DFT results

Co₃GeSi₅ (P3m1, No. 156) by r²SCAN → smallest principal value of the plasma frequency tensor 5.55 eV, maximum plasma frequency over all directions 6.33 eV, root mean square Fermi velocity 7.42 10⁵ m/s, ρλ 10.1 10⁻¹⁶ Ω m², ρ × λ (best axis) 9.3 10⁻¹⁶ Ω m², ρλ figure of merit along the least favorable axis 12.1 10⁻¹⁶ Ω m²